Task: estimate the r2SCAN meta-GGA result for VCrCo2 in P4/mmm.
Answer: d ln M/d ln V 1.37 and K 200 GPa

Q: What does DD-RSH-CAM give for a hydrogen interstitial (H_i) in Sc6TeO12 in R-3?
A: The E(+1/-1) - E_VBM is 4.77 eV and the E_CBM - E(+1/-1) is 1.91 eV.

Task: estimate the r2SCAN meta-GGA result for silicon-site phosphorus (P_Si) in melt-quenched amorphous Hf18.18Si18.18O45.45N18.18 (averaged over sites, EF = E_VBM, chemical potentials from black P and bulk Si) (remark: the same calculation in HSE06 failed its lab check in oxides; a learned potential made the glass).
Answer: E_f (q = +1) 0.19 eV, E_f (q = 0) 3.23 eV and E_f (q = -1) 5.13 eV

Task: estimate the r2SCAN meta-GGA result for Ca2LaSbO6 in P21/c.
Answer: K/G 2.13, longitudinal speed of sound 6.41 km/s, transverse elastic wave velocity vt 3.45 km/s, Debye-averaged speed of sound 3.85 km/s, Debye temperature (ΘD) 475 K and κ_min 1.3 W m⁻¹ K⁻¹

Task: estimate the r2SCAN meta-GGA result for SmFeB4 in Pbam.
Answer: mean Bader charge on samarium atoms 1.63 e, mean Bader charge on iron atoms 0.49 e and mean Bader charge on boron atoms -0.53 e

Q: What does r2SCAN meta-GGA give for Li3UO4 in I4/mmm ([100] axis strained uniaxially by +3%) (remark: doubtful)?
A: The lowest q = 0 optical phonon frequency ν_opt (minus sign if imaginary) is 112.2 cm⁻¹.

Task: estimate the r2SCAN + spin-orbit coupling result for hole-type charge carriers in delafossite CuNbN2 (remark: The undoped crystal's own electrons and holes change the coefficient by 10 μV/K or more up to 10¹⁸ per cm³ at 600 K and up to 10¹⁹ at 900 K, and the second set's often at heavier doping and lower temperature too. Those values hang on the gap, and on giving electrons and holes the same relaxation time. r2SCAN usually makes a gap too narrow. HSE06 gives these bands a gap of 1.12 eV).
Answer: thermopower S with 1e+18 carriers/cm³ at 900 K 4 μV K⁻¹, thermopower S with 1e+19 carriers/cm³ at 900 K 214 μV K⁻¹, thermopower S with 1e+20 carriers/cm³ at 900 K 264 μV K⁻¹ and thermopower S with 1e+21 carriers/cm³ at 900 K 169 μV K⁻¹

Q: What does r2SCAN+U+rVV10 give for Fe2RhCl8 in Cm?
A: The c-axis electron effective mass is 13 m₀.

Task: estimate the GGA-PBEsol result for BaAl2Ge2O8 in P-3.
Answer: formation energy -2.49 eV atom⁻¹

Q: What does GGA-PBEsol give for U2Ni9Al in Immm?
A: The bulk modulus B is 188 GPa.

Task: estimate the r2SCAN meta-GGA result for Ba3CrN3 in P63/m.
Answer: rms atomic displacement of barium per Cartesian direction at 298 K 0.107 Å, rms atomic displacement of chromium per Cartesian direction at 298 K 0.094 Å and rms atomic displacement of nitrogen per Cartesian direction at 298 K 0.115 Å

Task: estimate the r2SCAN meta-GGA result for MnGaAl2 in I4/mmm (remark: metallic, and in good metals electrons carry most of the heat).
Answer: K/G 1.59, longitudinal speed of sound 5.60 km/s, transverse elastic wave velocity vt 3.27 km/s, Debye-averaged speed of sound 3.63 km/s, Debye temperature (ΘD) 442 K and κ_min 1.1 W m⁻¹ K⁻¹

Task: estimate the r2SCAN+U result for CaNiP2O7 in P-1.
Answer: elastic shear modulus 48 GPa and Young's modulus (Y) 122 GPa

Q: What does r2SCAN+rVV10 give for As2TeSe2 in R3m?
A: The K/G is 1.77, the longitudinal speed of sound is 3.44 km/s, the transverse elastic wave velocity vt is 1.95 km/s, the Debye-averaged speed of sound is 2.17 km/s, the Debye temperature (ΘD) is 222 K and the κ_min is 0.48 W m⁻¹ K⁻¹.

Task: estimate the r2SCAN meta-GGA result for Ti6RuTe2 in P-62m.
Answer: avg. Bader vol. (Ti) 12.7 Å³, avg. Bader vol. (Ru) 26.5 Å³ and avg. Bader vol. (Te) 28.9 Å³

Q: What does PET-OMAD-S (machine-learned potential) give for Sn3NO4F3 in R3 (at 2.5 GPa)?
A: The lowest q = 0 optical phonon frequency ν_opt (minus sign if imaginary) is 55.81 cm⁻¹.